First-principles data

We ran r2SCAN+rVV10 on PtCsBr₃ (C2/m, monoclinic) and found that its volume of the conventional unit cell is 704.0 Å³, its number of formula units Z is 4 and its volume per atom is 35.20 Å³.
We ran r2SCAN on ZnY₂S₄ (Pnma, orthorhombic) and found that its volume of the unit cell (28 atoms) is 672.6 Å³.